Calculations on γ-Ge3N4 (Fd-3m) with PBE0 yield a C33 of 421 GPa, a C44 of 248 GPa and a C66 of 248 GPa.